Calculated properties

r2SCAN+rVV10 predicts that (H3O)CF3SO3 [P21/c] has a calculated band-gap energy of 7.3 eV.

HSE06 predicts that tetragonal BiOBr [P4/nmm] has a calculated band-gap energy of 3.0 eV. Measurements on it find a band gap of 2.87 eV.